First-principles data

Ca3EuGe2As4 (Cm) by PBEsol -> mean interatomic distance between calcium and its 6 nearest neighbouring atoms 3.041 Å, mean interatomic distance between europium and its 6 nearest neighbouring atoms 3.064 Å